α-Sn (Fd-3m), at 300 K
functional: r2SCAN
upper cut-off frequency enclosing 50% of the integrated spectral thermal conductivity κ(ω): 28 cm-1
upper cut-off frequency enclosing 90% of the integrated spectral thermal conductivity κ(ω): 68 cm-1

Mg(VO)2(PO4)2 (P21/c, no. 14), temp. 600 K
functional: r2SCAN+U
upper cut-off frequency enclosing 50% of the integrated spectral thermal conductivity κ(ω): 78 cm-1
upper cut-off frequency enclosing 90% of the integrated spectral thermal conductivity κ(ω): 325 cm-1

La2MgSiO6 (R-3), at 300 K
functional: r2SCAN
upper cut-off frequency enclosing 50% of the integrated spectral thermal conductivity κ(ω): 111 cm-1
upper cut-off frequency enclosing 90% of the integrated spectral thermal conductivity κ(ω): 480 cm-1

magnesium iron niobium oxide (Mg2FeNbO6) (R3, no. 146), temp. 600 K
functional: r2SCAN+U
upper cut-off frequency enclosing 50% of the integrated spectral thermal conductivity κ(ω): 82 cm-1
upper cut-off frequency enclosing 90% of the integrated spectral thermal conductivity κ(ω): 195 cm-1

GaCrTeO6 (P42nm, no. 102), temp. 600 K
functional: r2SCAN+U
upper cut-off frequency enclosing 50% of the integrated spectral thermal conductivity κ(ω): 93 cm-1
upper cut-off frequency enclosing 90% of the integrated spectral thermal conductivity κ(ω): 201 cm-1

Cu2ZnSnSe3S (Cm), at 300 K
functional: r2SCAN
upper cut-off frequency enclosing 50% of the integrated spectral thermal conductivity κ(ω): 29 cm-1
upper cut-off frequency enclosing 90% of the integrated spectral thermal conductivity κ(ω): 68 cm-1

HoAsO4 (I41/amd), at 300 K
functional: r2SCAN
upper cut-off frequency enclosing 50% of the integrated spectral thermal conductivity κ(ω): 65 cm-1
upper cut-off frequency enclosing 90% of the integrated spectral thermal conductivity κ(ω): 159 cm-1

w-BN (P63mc), at 300 K
functional: r2SCAN
upper cut-off frequency enclosing 50% of the integrated spectral thermal conductivity κ(ω): 362 cm-1
upper cut-off frequency enclosing 90% of the integrated spectral thermal conductivity κ(ω): 678 cm-1

Ca5Si2N6 (C2/c), at 300 K
functional: r2SCAN
upper cut-off frequency enclosing 50% of the integrated spectral thermal conductivity κ(ω): 103 cm-1
upper cut-off frequency enclosing 90% of the integrated spectral thermal conductivity κ(ω): 378 cm-1

Ce2N2Se (P-3m1, no. 164), temp. 600 K
functional: r2SCAN
upper cut-off frequency enclosing 50% of the integrated spectral thermal conductivity κ(ω): 76 cm-1
upper cut-off frequency enclosing 90% of the integrated spectral thermal conductivity κ(ω): 127 cm-1

normal spinel MgAl2O4, temp. 300 K
functional: r2SCAN
upper cut-off frequency enclosing 50% of the integrated spectral thermal conductivity κ(ω): 129 cm-1
upper cut-off frequency enclosing 90% of the integrated spectral thermal conductivity κ(ω): 369 cm-1

silver scandium selenide (AgSc5Se8) (F-43m, no. 216), temp. 300 K
functional: r2SCAN+rVV10
upper cut-off frequency enclosing 50% of the integrated spectral thermal conductivity κ(ω): 28 cm-1
upper cut-off frequency enclosing 90% of the integrated spectral thermal conductivity κ(ω): 105 cm-1